{"compound": "triclinic AsB5P2Sb2", "space_group": "P1", "system": "P1 ordering, 56% unlike pairs", "method": "GGA-PBEsol", "hardness (Vickers, empirical estimate) [GPa]": 17.98, "polycrystalline longitudinal sound velocity [km s⁻¹]": 7.599, "S-wave velocity of the polycrystalline material [km s⁻¹]": 4.841, "elastic-constant Debye temperature TD [K]": 654.3}